Simulation summary

## Gd$_{3}$CuSiS$_{7}$(10-10) surface in P6$_{3}$, No. 173, terminated by S over S and Gd, from the bulk band edges
DFT (r2SCAN) results
valence band maximum below the vacuum level: 5.8 eV

## Cu$_{2}$SiO$_{3}$(110) surface in Cmc2$_{1}$, No. 36, film thickness 4.7 Å
GAM results
valence band maximum below the vacuum level: 5.9 eV

## alpha-Hg3S2Cl2 in I213, (100) surface, ending in 2 Cl over 2 Hg, from the bulk band edges
hybrid DFT (HSE06) results
valence band maximum below the vacuum level: 7.8 eV

## C$_{8}$H$_{16}$FeN$_{4}$Na$_{2}$O$_{4}$S$_{2}$(100) surface in P2$_{1}$/c, No. 14, terminated by a half-occupied layer of Na over 2 H, from the bulk band edges
hybrid DFT (HSE06) results
valence band maximum below the vacuum level: 6.3 eV

## bismuth oxysulphide(100) surface in Pnnm, No. 58, terminated by O over Bi and S, from the bulk band edges
DFT (r2SCAN) results
valence band maximum below the vacuum level: 5.2 eV

## CdZnMnTe3 in Imm2, (010) surface
DFT (r2SCAN) results
valence band maximum below the vacuum level: 5.6 eV

## Sr3CuPtO6 in C2/c, (001) surface, ending in half a plane of O over half a plane of Pt, O, half a plane of O and Sr, from the bulk band edges
DFT (r2SCAN) results
valence band maximum below the vacuum level: 5.0 eV

## V$_{3}$O$_{5}$F$_{3}$(010) surface in Cc, No. 9, terminated by F over F and 2 O, from the bulk band edges
r2SCAN+U results
valence band maximum below the vacuum level: 7.2 eV

## Sr3LaP3 in P213, (100) surface, ending in half a plane of P over SrLa, from the bulk band edges
r2SCAN+rVV10 results
valence band maximum below the vacuum level: 3.7 eV

## K$_{2}$PdSe$_{2}$(011) surface in Immm, No. 71, terminated by K over Se, from the bulk band edges
hybrid DFT (HSE06) results
valence band maximum below the vacuum level: 4.0 eV

## ordered Mg$_{0.5}$Zn$_{0.5}$SiO$_{3}$(001) surface in C2/c, No. 15, film thickness 5.0 Å
HISS results
valence band maximum below the vacuum level: 7.7 eV

## ordered Mg$_{0.5}$Hg$_{0.25}$Cd$_{0.25}$S(110) surface in I-42m, No. 121, terminated by Mg$_{2}$S$_{2}$ over HgCdS$_{2}$, from the bulk band edges
hybrid DFT (HSE06) results
valence band maximum below the vacuum level: 6.6 eV

## Ca$_{6}$MoO$_{8}$(001) surface in I4/mmm, No. 139, terminated by O over Ca$_{4}$O$_{2}$, from the bulk band edges
r2SCAN+U results
valence band maximum below the vacuum level: 3.1 eV

## CaBi$_{2}$O$_{4}$(001) surface in C2/m, No. 12, film thickness 18.3 Å
vdW-DF3-opt2 results
valence band maximum below the vacuum level: 5.8 eV

## MgZn2F6 in P42/mnm, (001) surface, ending in ZnF2 over MgF2, from the bulk band edges
DFT (r2SCAN) results
valence band maximum below the vacuum level: 7.7 eV

## ordered In$_{0.4}$Al$_{0.6}$As(010) surface in Cm, No. 8, film thickness 8.3 Å
r2SCAN+rVV10 results
valence band maximum below the vacuum level: 5.5 eV